Task: estimate the DFT (r2SCAN) result for InP<sub>4</sub>N<sub>7</sub> (Pmn2<sub>1</sub>).
Answer: volume 11.9 Å³/atom

Q: What does DFT (r2SCAN) give for CoIr<sub>3</sub>Ge<sub>2</sub> (P-6m2) (at 6 GPa)?
A: The volume is 13.4 Å³/atom.

Task: estimate the HISS result for Co7Ni5 (Pmm2) (remark: doubtful: the cell isn't fully relaxed).
Answer: volume 12.1 Å³/atom

Task: estimate the DFT (r2SCAN) result for ZnSbP (P1).
Answer: volume 23.0 Å³/atom